Sr₄Y₂Cu₄Fe₂O₁₅ [Fmmm] by r2SCAN+U => closest Fe–O contact distance 1.81 Å, closest Cu–O contact distance 1.93 Å, closest Y–O contact distance 2.33 Å, closest Sr–O contact distance 2.59 Å
Ni(111)–CdF₂(111) interface by r2SCAN+rVV10 (remark: this method failed a lab check: a work of adhesion's change between two substrates) => interface separation energy 0.94 J/m2, work of adhesion (limited to the metal's work of cohesion) 0.94 J/m2, contact angle (CA) 128 deg